Simulation summary

crystal  space group  functional  result
GaBNSb  #156  r2SCAN+rVV10  unit cell volume 184.6 Å³; number of formula units Z 3; volume per atom 15.39 Å³
BaZnO2  P3121  HISS  unit-cell volume 199.3 Å³; number of atoms in the cell 12